orthorhombic GaCu4La (space group No. 65) was studied in r2SCAN meta-GGA, where its per-atom electron population of the occupied Ga(4s) states equals 1.3, its EF-referenced center of mass of the occupied Ga 4s partial DOS equals -6.74 eV, its per-atom electron population of the occupied Ga(4p) states equals 2.7 and its EF-referenced center of mass of the occupied Ga 4p partial DOS equals -3.01 eV.
cubic TiZrSr2O6 (space group No. 225) was studied in r2SCAN meta-GGA, where its per-atom electron population of the occupied Zr(4d) states equals 1.9, its occupied Zr 4d band center relative to the valence band maximum equals -3.18 eV, its per-atom electron population of the occupied Ti(3d) states equals 1.9, its occupied Ti 3d band center relative to the valence band maximum equals -3.22 eV, its per-atom electron population of the occupied O(2p) states equals 5.1 and its occupied O 2p band center relative to the valence band maximum equals -2.08 eV.
monoclinic TlKCsCl3 (space group No. 11) was studied in r2SCAN+rVV10, where its per-atom electron population of the occupied Tl(6p) states equals 0.8, its per-atom electron population of the occupied Cl(3p) states equals 5.7 and its occupied Cl 3p band center relative to the valence band maximum equals -1.31 eV.
Within r2SCAN meta-GGA, rhombohedral ZnAg5 (space group No. 155) is found to have a per-atom electron population of the occupied Ag(4d) states of 9.9, an EF-referenced center of mass of the occupied Ag 4d partial DOS of -4.89 eV, a per-atom electron population of the occupied Zn(3d) states of 10 and an EF-referenced center of mass of the occupied Zn 3d partial DOS of -7.61 eV.
tetragonal InMnCo2 (space group No. 123) was studied in r2SCAN meta-GGA, where its per-atom electron population of the occupied In(5p) states equals 2.6 and its EF-referenced center of mass of the occupied In 5p partial DOS equals -3.75 eV.
Within r2SCAN+U, triclinic Mn3Fe2SnP6O24 (space group No. 1) is found to have a per-atom electron population of the occupied Mn(3d) states of 4.8, an occupied Mn 3d band center relative to the valence band maximum of -4.40 eV, a per-atom electron population of the occupied Fe(3d) states of 6.1, an occupied Fe 3d band center relative to the valence band maximum of -3.29 eV, a per-atom electron population of the occupied Sn(5s) states of 0.6 and an occupied Sn 5s band center relative to the valence band maximum of -9.55 eV.
tetragonal Pd6MnV (space group No. 123) was studied in r2SCAN meta-GGA, where its per-atom electron population of the occupied V(3d) states equals 3.6, its EF-referenced center of mass of the occupied V 3d partial DOS equals -2.09 eV, its per-atom electron population of the occupied Mn(3d) states equals 5.4, its EF-referenced center of mass of the occupied Mn 3d partial DOS equals -3.17 eV, its per-atom electron population of the occupied Pd(4d) states equals 9.3 and its EF-referenced center of mass of the occupied Pd 4d partial DOS equals -2.90 eV.
Within r2SCAN+rVV10, cubic Sr3GeN (space group No. 221) is found to have a per-atom electron population of the occupied Ge(4s) states of 1.8, an EF-referenced center of mass of the occupied Ge 4s partial DOS of -6.98 eV, a per-atom electron population of the occupied Ge(4p) states of 3.9, an EF-referenced center of mass of the occupied Ge 4p partial DOS of -0.58 eV, a per-atom electron population of the occupied N(2p) states of 4.8 and an EF-referenced center of mass of the occupied N 2p partial DOS of -0.96 eV.
orthorhombic ZnY3Ge2 (space group No. 62) was studied in r2SCAN meta-GGA, where its per-atom electron population of the occupied Y(4d) states equals 2.1, its EF-referenced center of mass of the occupied Y 4d partial DOS equals -1.93 eV, its per-atom electron population of the occupied Zn(3d) states equals 9.9, its EF-referenced center of mass of the occupied Zn 3d partial DOS equals -7.70 eV, its per-atom electron population of the occupied Ge(4s) states equals 1.4 and its EF-referenced center of mass of the occupied Ge 4s partial DOS equals -8.73 eV.
Within r2SCAN+rVV10, monoclinic CdAg2Cl6 (space group No. 14) is found to have a per-atom electron population of the occupied Ag(4d) states of 9.5, an occupied Ag 4d band center relative to the valence band maximum of -3.24 eV, a per-atom electron population of the occupied Cd(4d) states of 10, an occupied Cd 4d band center relative to the valence band maximum of -7.21 eV, a per-atom electron population of the occupied Cl(3p) states of 5.5 and an occupied Cl 3p band center relative to the valence band maximum of -2.31 eV.
tetragonal AlNbTi2C (space group No. 123) was studied in r2SCAN meta-GGA, where its per-atom electron population of the occupied Ti(3d) states equals 2.8, its EF-referenced center of mass of the occupied Ti 3d partial DOS equals -2.31 eV, its per-atom electron population of the occupied Nb(4d) states equals 4.3, its EF-referenced center of mass of the occupied Nb 4d partial DOS equals -2.64 eV, its per-atom electron population of the occupied Al(3p) states equals 2.5 and its EF-referenced center of mass of the occupied Al 3p partial DOS equals -2.70 eV.
rhombohedral MnFe3Sn2P6O24 (space group No. 146) was studied in r2SCAN+U, where its per-atom electron population of the occupied Sn(5p) states equals 0.9, its occupied Sn 5p band center relative to the valence band maximum equals -7.90 eV, its per-atom electron population of the occupied P(3p) states equals 1.0, its occupied P 3p band center relative to the valence band maximum equals -7.16 eV, its per-atom electron population of the occupied O(2p) states equals 5.0 and its occupied O 2p band center relative to the valence band maximum equals -5.00 eV.
Within r2SCAN meta-GGA, hexagonal V3Nb2Ge (space group No. 194) is found to have a per-atom electron population of the occupied Ge(4p) states of 3.1 and an EF-referenced center of mass of the occupied Ge 4p partial DOS of -3.62 eV.
triclinic FeTeBr7 (space group No. 1) was studied in r2SCAN+U+rVV10, where its per-atom electron population of the occupied Fe(3d) states equals 5.9, its occupied Fe 3d band center relative to the valence band maximum equals -5.37 eV, its per-atom electron population of the occupied Te(5s) states equals 1.9, its occupied Te 5s band center relative to the valence band maximum equals -11.18 eV, its per-atom electron population of the occupied Te(5p) states equals 2.9 and its per-atom electron population of the occupied Br(4p) states equals 5.3.
Within r2SCAN+rVV10, LaCeCu2Bi2Sb2 (space group P4mm) is found to have a per-atom electron population of the occupied La(5d) states of 2.2, a per-atom electron population of the occupied La(4f) states of 0.2, an EF-referenced center of mass of the occupied La 4f partial DOS of -1.56 eV, a per-atom electron population of the occupied Ce(5d) states of 2.3, a per-atom electron population of the occupied Ce(4f) states of 1.2 and an EF-referenced center of mass of the occupied Ce 4f partial DOS of -0.40 eV.
C20H10F4I2N4 (space group P-1) was studied in r2SCAN+rVV10, where its per-atom electron population of the occupied C(2p) states equals 2.6, its occupied C 2p band center relative to the valence band maximum equals -5.10 eV, its per-atom electron population of the occupied H(1s) states equals 0.7, its occupied H 1s band center relative to the valence band maximum equals -5.75 eV, its per-atom electron population of the occupied N(2p) states equals 3.6 and its occupied N 2p band center relative to the valence band maximum equals -3.50 eV.
monoclinic NpTlNa2S4 (space group No. 10) was studied in r2SCAN meta-GGA, where its per-atom electron population of the occupied Tl(6s) states equals 1.8, its occupied Tl 6s band center relative to the valence band maximum equals -4.06 eV, its per-atom electron population of the occupied Tl(6p) states equals 1.1, its per-atom electron population of the occupied Np(6d) states equals 2.4, its per-atom electron population of the occupied Np(5f) states equals 3.9 and its occupied Np 5f band center relative to the valence band maximum equals -1.18 eV.
rhombohedral Ga2Cu2Sc2Y (space group No. 166) was studied in r2SCAN meta-GGA, where its per-atom electron population of the occupied Ga(4s) states equals 1.2, its EF-referenced center of mass of the occupied Ga 4s partial DOS equals -6.75 eV, its per-atom electron population of the occupied Ga(4p) states equals 3.0 and its EF-referenced center of mass of the occupied Ga 4p partial DOS equals -2.15 eV.
Within r2SCAN meta-GGA, LaAgO3 (space group R-3c) is found to have a per-atom electron population of the occupied Ag(4d) states of 9.1, an EF-referenced center of mass of the occupied Ag 4d partial DOS of -4.73 eV, a per-atom electron population of the occupied La(5d) states of 1.1, an EF-referenced center of mass of the occupied La 5d partial DOS of -3.48 eV, a per-atom electron population of the occupied La(4f) states of 0.2 and an EF-referenced center of mass of the occupied La 4f partial DOS of -2.73 eV.
hexagonal Pt6AmB2 (space group No. 191) was studied in r2SCAN meta-GGA, where its per-atom electron population of the occupied Am(6d) states equals 2.1, its EF-referenced center of mass of the occupied Am 6d partial DOS equals -3.61 eV, its per-atom electron population of the occupied Am(5f) states equals 6.6, its EF-referenced center of mass of the occupied Am 5f partial DOS equals -0.50 eV, its per-atom electron population of the occupied Pt(5d) states equals 8.9 and its EF-referenced center of mass of the occupied Pt 5d partial DOS equals -3.67 eV.
Within r2SCAN meta-GGA, tetragonal Zn4Ba9N (space group No. 87) is found to have a per-atom electron population of the occupied Ba(5p) states of 6.0, an EF-referenced center of mass of the occupied Ba 5p partial DOS of -14.24 eV, a per-atom electron population of the occupied Zn(3d) states of 10, an EF-referenced center of mass of the occupied Zn 3d partial DOS of -7.14 eV, a per-atom electron population of the occupied N(2p) states of 4.8 and an EF-referenced center of mass of the occupied N 2p partial DOS of -1.79 eV.
Within r2SCAN meta-GGA, triclinic SnLi2P6O18 (space group No. 1) is found to have a per-atom electron population of the occupied O(2p) states of 5.0 and an occupied O 2p band center relative to the valence band maximum of -3.02 eV.
Within r2SCAN meta-GGA, La2ScPd3Sn4 (space group P-4m2) is found to have a per-atom electron population of the occupied Pd(4d) states of 9.3, an EF-referenced center of mass of the occupied Pd 4d partial DOS of -3.26 eV, a per-atom electron population of the occupied Sn(5s) states of 1.4, an EF-referenced center of mass of the occupied Sn 5s partial DOS of -7.52 eV, a per-atom electron population of the occupied Sn(5p) states of 2.9 and an EF-referenced center of mass of the occupied Sn 5p partial DOS of -2.55 eV.
Within r2SCAN meta-GGA, K2CeNpN4 (space group P2/m) is found to have a per-atom electron population of the occupied Np(6d) states of 1.9, an occupied Np 6d band center relative to the valence band maximum of -2.70 eV, a per-atom electron population of the occupied Np(5f) states of 3.8, an occupied Np 5f band center relative to the valence band maximum of -1.20 eV, a per-atom electron population of the occupied N(2p) states of 3.8 and an occupied N 2p band center relative to the valence band maximum of -1.96 eV.